Computed values

Task: estimate the r²SCAN result for Fe2AlGe (space group Fm-3m, cubic).
Answer: ρ 7.49 g/cm3, energy relative to the most stable decomposition products 198 meV per atom, cohesive energy Ec 4.17 eV per atom and density of states at the Fermi level 0.57 per eV per atom

Task: estimate the r²SCAN result for NiSiO3 (space group R-3) (on the lattice of NiGeO3).
Answer: average nearest-neighbor distance ⟨dNN⟩ 1.872 Å and ⟨d⟩ from the Si site to its 6 NNs 1.843 Å

Task: estimate the r²SCAN result for Am3Si6N11 (space group P4bm, tetragonal).
Answer: average Bader volume of Am 18.3 Å³, average Bader volume of Si 3.1 Å³ and average Bader volume of N 15.6 Å³

Q: What does PBEsol + SOC give for Li2CdSn (space group Fm-3m, cubic)?
A: The unscreened plasma frequency is 6.5 eV, the root-mean-square Fermi velocity is 1.01 ×10⁶ m/s, the total density of states at EF (spin up + spin down) is 0.28 per eV per atom, the λe-ph is 0.68, the transport electron-phonon coupling constant is 0.73 and the phonon energy at 50% of the integrated transport EPC strength λtr is 6.6 meV.

Q: What does r2SCAN + SOC give for MnNb3Se6 (space group P6322, hexagonal)?
A: The magneto-crystalline anisotropy energy density K_MCA is -0.42 MJ/m³, the anisotropy energy E_ani is -0.55 meV per magnetic atom and the magnetization due to electron spin is 0.24 T.

Task: estimate the r²SCAN result for NiRhPdPt (space group I-4m2, tetragonal).
Answer: average interband ε₂ between 800 and 2500 nm 71

Task: estimate the r²SCAN result for Hf2ZrCu6 (space group P6/mmm, hexagonal).
Answer: worst-axis resistivity scaling figure of merit ρ0 × λ 15.9 ×10⁻¹⁶ Ω m²

Q: What does HSE06 give for TlP4N7 (space group Pmn21, orthorhombic)?
A: The calculated band-gap energy is 4.68 eV.